formula, symmetry, method, result
Al2N, P3m1, r2SCAN, unit cell volume 991.4 Å³; number of formula units Z 26; volume per atom 12.71 Å³
NbSiSb, P4/nmm, PET-MAD-S 1.6 (machine-learned potential), cell volume V 109.8 Å³; number of formula units Z 2; volume per atom 18.30 Å³
TeO2, P212121, r2SCAN+rVV10, conventional cell volume (Z = 4) 181.7 Å³
Mg2Cd3O5, Imm2, HSE06, unit cell volume (20 atoms) 286.2 Å³; volume per atom 14.31 Å³
Ag3Au2Bi, R32, PBE, "unit-cell volume (hexagonal axes, Z = 3) 358.4 Å³"
rock-salt YS, Fm-3m, PBEsol, unit cell volume 162.3 Å³; number of atoms in the cell 8
PdPtSe2, R3m, rev-vdW-DF2, cell volume (hexagonal axes) 236.3 Å³; number of formula units Z 3; volume per atom 19.69 Å³
YNi3Rh2Si3, Cmcm, r2SCAN, volume of the unit cell (36 atoms) 515.5 Å³
RbSc2Hf4TiN8, R-3m, r2SCAN, unit cell volume (hexagonal axes) 589.0 Å³; number of atoms in the cell 48
NiAs-type MgSe, P63/mmc, PET-OMat-S (machine-learned potential), cell volume V (Z = 2) 83.87 Å³; volume per atom 20.97 Å³
Sn8Pb, I4/mmm, SOGGA, unit-cell volume (18 atoms) 475.2 Å³
TaW3, Fm-3m, LDA, unit cell volume (16 atoms) 251.9 Å³; volume per atom 15.74 Å³
VCrB2, Amm2, HSE06, unit cell volume (Z = 2) 67.37 Å³
BiCuVO6, P-1, r2SCAN+rVV10, unit cell volume (54 atoms) 699.8 Å³
Rb2K3Cl5, C2/m, PBEsol, cell volume 545.0 Å³; number of formula units Z 2
Na2Ca(O2)2, P21/c, HSE06, cell volume V 177.4 Å³; number of atoms in the cell 14; volume per atom 12.67 Å³
BeCdSe2, I-42d, PET-OMat-S (machine-learned potential), volume of the conventional unit cell 362.8 Å³; number of atoms in the cell 16
Co7Cu, Fm-3m, r2SCAN, conventional cell volume (Z = 4) 348.4 Å³; volume per atom 10.89 Å³
NbCo4Ag, F-43m, LDA, volume of the unit cell (24 atoms) 283.1 Å³
BeMgHgSe3, Cm, MACE-MPA-0 (machine-learned potential), unit cell volume (12 atoms) 294.1 Å³
C16H28N2S2Zn, C2, BEEF-vdW, cell volume 2020 Å³; number of formula units Z 4
YAlO3, Pmc21, r2SCAN, unit cell volume (Z = 2) 109.4 Å³; volume per atom 10.94 Å³
SnP, I4mm, WC, cell volume 87.58 Å³; number of formula units Z 2
TaWMo2, Fm-3m, EAM (force field), volume of the conventional unit cell (Z = 4) 260.3 Å³